Computed values

When B<sub>4</sub>Ti<sub>3</sub> [Immm, #71] is calculated with DFT (PBE), the volume of the conventional unit cell is 136.2 Å³, the number of formula units Z is 2 and the volume per atom is 9.730 Å³. We ran r²SCAN+rVV10 on RbSSe<sub>2</sub>SiTl [C2/m, #12] and found that its volume of the conventional unit cell is 715.0 Å³ and its number of formula units Z is 4. We ran DFT (PBEsol) on AuSiY [P6<sub>3</sub>mc, #186] and found that its volume of the conventional unit cell (6 atoms) is 119.7 Å³. We ran DFT (PBE) on Al<sub>2</sub>GaPtRu<sub>2</sub> [Cmmm, #65] and found that its volume of the conventional unit cell is 167.2 Å³ and its number of formula units Z is 2. When Mo<sub>3</sub>RbS<sub>3</sub> [P6<sub>3</sub>/m, #176] is calculated with DFT (r2SCAN), the volume of the conventional unit cell is 317.1 Å³ and the number of atoms in the cell is 14. When SiSb [R3m] is calculated with r²SCAN+D3(BJ), the volume of the conventional unit cell (hexagonal axes) is 338.8 Å³ and the number of atoms in the cell is 12. We ran MACE-MPA-0 (machine-learned potential) on AuCMnSc<sub>2</sub> [P4/mmm, #123] (remark: not the ground state) and found that its volume of the conventional unit cell (5 atoms) is 77.55 Å³ and its volume per atom is 15.51 Å³. We ran hybrid DFT (HSE06) on CaO<sub>4</sub>Sb<sub>2</sub> [P4<sub>2</sub>/mbc, #135] and found that its volume of the conventional unit cell is 532.0 Å³ and its number of formula units Z is 4.